Computed values

1. Y2ZrIr2 [Immm]: r2SCAN meta-GGA bandwidth of hyperbolic dispersion 0.00 eV, mean interband ε″ (800–2500 nm) 39
2. Cu2 Rh1 Sc6 [Immm]: r2SCAN meta-GGA bandwidth of hyperbolic dispersion 0.00 eV, mean interband ε″ (800–2500 nm) 37
3. Cu2 Ir1 Zn6 [P-3m1]: r2SCAN meta-GGA bandwidth of hyperbolic dispersion 0.00 eV, mean interband ε″ (800–2500 nm) 28
4. Al1 Ge7 Sc4 [I-4m2]: r2SCAN meta-GGA bandwidth of hyperbolic dispersion 0.00 eV, mean interband ε″ (800–2500 nm) 47
5. Sr3Pd4Al2 [C2/m]: r2SCAN meta-GGA bandwidth of hyperbolic dispersion 0.00 eV, mean interband ε″ (800–2500 nm) 34
6. In1 Pd4 Sb3 Sr2 [P-4m2]: r2SCAN meta-GGA bandwidth of hyperbolic dispersion 0.00 eV, mean interband ε″ (800–2500 nm) 25
7. Ba1 Ni1 Zn11 [C2/m]: r2SCAN meta-GGA bandwidth of hyperbolic dispersion 0.00 eV, mean interband ε″ (800–2500 nm) 53
8. Au3 Ca1 Sc2 [P4/mmm]: r2SCAN meta-GGA bandwidth of hyperbolic dispersion 0.00 eV, mean interband ε″ (800–2500 nm) 25
9. Au1 Ba4 Pt1 [P4/mmm]: r2SCAN meta-GGA bandwidth of hyperbolic dispersion 0.00 eV, mean interband ε″ (800–2500 nm) 26
10. As1 Ga2 Ti5 [Amm2]: r2SCAN meta-GGA bandwidth of hyperbolic dispersion 0.00 eV, mean interband ε″ (800–2500 nm) 35
11. Ca2 Ga1 Ge3 [Fmmm]: r2SCAN meta-GGA bandwidth of hyperbolic dispersion 0.00 eV, mean interband ε″ (800–2500 nm) 25
12. B1 Na1 Pt3 [P6/mmm]: r2SCAN meta-GGA bandwidth of hyperbolic dispersion 0.00 eV, mean interband ε″ (800–2500 nm) 34